Simulation summary

Q: What does r²SCAN give for BaOsH9 (space group P6_3/mmc)?
A: The daylight through a 10 nm film is 64 %, the width of hyperbolic range is 0.93 eV and the mean interband ε2 from 800 to 2500 nm is 3.7.

Q: What does r²SCAN give for Sr3In2Si2 (space group Immm)?
A: The daylight through a 10 nm film is 28 %, the width of hyperbolic range is 0.32 eV and the mean interband ε2 from 800 to 2500 nm is 9.4.